r2SCAN+rVV10 predicts that monoclinic RhS4 (P2_1/c, No. 14) has a conventional cell volume (Z = 2) of 191.5 Å³.
PBEsol predicts that cubic BaMgGe (F-43m, No. 216) has a unit cell volume (12 atoms) of 378.3 Å³.
PET-OMat-S (machine-learned potential) gives tetragonal WRuN (P4/nmm, No. 129) a volume of the conventional unit cell (Z = 2) of 69.88 Å³.
r2SCAN gives orthorhombic CoIr2 (Immm, No. 71) a cell volume V of 79.02 Å³ and a number of atoms in the cell of 6.
SevenNet-l3i5+D3(BJ) (machine-learned potential) predicts that monoclinic WSSe (Pm, No. 6) has a unit cell volume (Z = 4) of 223.1 Å³.
PET-OMat-S (machine-learned potential) predicts that tetragonal MgZrCoIn (P4_2/mmc, No. 131) has a conventional cell volume (8 atoms) of 146.0 Å³.
r2SCAN gives monoclinic La2Y2LuP5 (C2/m, No. 12) a cell volume of 491.7 Å³ and a number of atoms in the cell of 20.
PBEsol gives trigonal CdAs2O6 (P-31m, No. 162) a conventional cell volume (9 atoms) of 100.8 Å³.
r2SCAN predicts that orthorhombic Ba3WN4 (Pbca, No. 61) has a unit cell volume (Z = 8) of 1388 Å³.
r2SCAN gives tetragonal PbSc2O2 (I4/mmm, No. 139) a unit-cell volume (10 atoms) of 174.6 Å³.
LDA predicts that CaPdGaGe (R3m) has a cell volume (hexagonal axes) of 238.1 Å³ and a number of atoms in the cell of 12.
r2SCAN gives orthorhombic TiO2 (Pnma, No. 62) a unit-cell volume of 259.9 Å³ and a number of formula units Z of 8.
r2SCAN predicts that Mg2Zr (C2/m) has a unit cell volume (Z = 4) of 267.6 Å³.
r2SCAN+rVV10 predicts that monoclinic Ag2Al2Te3Se (C2, No. 5) has a unit cell volume (16 atoms) of 458.6 Å³.
MACE-MPA-0+D3(BJ) (machine-learned potential) predicts that orthorhombic BaZnO2 (Pna2_1, No. 33) has a unit-cell volume of 281.4 Å³ and a number of atoms in the cell of 16.
PBEsol predicts that RuPtNi6 (Pmm2) has a cell volume V of 91.53 Å³, a number of atoms in the cell of 8 and a volume per atom of 11.44 Å³.